Calculated properties

At the PET-MAD-S 1.6 (machine-learned potential) level, Li2AgAsSe2S2 [#42] shows a cell volume V of 717.1 Å³ and a number of formula units Z of 4.

According to SCAN+rVV10, La2YGe [#123] has a cell volume V (4 atoms) of 109.6 Å³ and a volume per atom of 27.41 Å³.

According to DFT (r2SCAN), Cd3GeO5 [#129] has a cell volume V (Z = 2) of 245.2 Å³ and a volume per atom of 13.62 Å³.

At the SevenNet-0 (machine-learned potential) level, MgSnP2O8 [C2/m] shows a cell volume V of 286.5 Å³ and a number of formula units Z of 2.

At the rev-vdW-DF2 level, ZrPt4S4Se6 [#156] shows a cell volume V of 308.9 Å³ and a number of formula units Z of 1.

At the DFT (r2SCAN) level, Y2Se3 (diyttrium triselenide) [#12] shows a cell volume V of 578.6 Å³ and a number of atoms in the cell of 20.

At the DFT (r2SCAN) level, MgAu12In3 [P4/mmm] shows a cell volume V (16 atoms) of 290.2 Å³ and a volume per atom of 18.14 Å³.

At the DFT (LDA) level, HgSe2 [#205] shows a cell volume V of 293.3 Å³ and a number of formula units Z of 4.